Simulation summary

[PBEsol] SrSnS₂ (R-3m): cell volume (hexagonal axes) = 307.5 Å³, number of atoms in the cell = 12
[r2SCAN] BaSr₂Cd (I4/mmm): cell volume = 750.2 Å³, number of atoms in the cell = 16
[r2SCAN] ZnBe₂S₃ (Cmc2₁): cell volume (24 atoms) = 383.5 Å³
[r2SCAN] Y₂Pt₂In (Immm): cell volume (10 atoms) = 219.9 Å³, volume per atom = 21.99 Å³
[r2SCAN+rVV10] CoAgCu₂Al₆ (P3m1): cell volume = 147.7 Å³, number of formula units Z = 1, volume per atom = 14.77 Å³
[SevenNet-l3i5 (machine-learned potential)] Sc2AlAs3 (P-6m2): cell volume = 122.4 Å³, number of atoms in the cell = 6, volume per atom = 20.40 Å³
[r2SCAN] Na2Li2Mn2P2S (I4mm): cell volume (Z = 2) = 315.4 Å³
[r2SCAN] Sr2Pd(OH)8 (P21/c): cell volume = 359.1 Å³, number of atoms in the cell = 38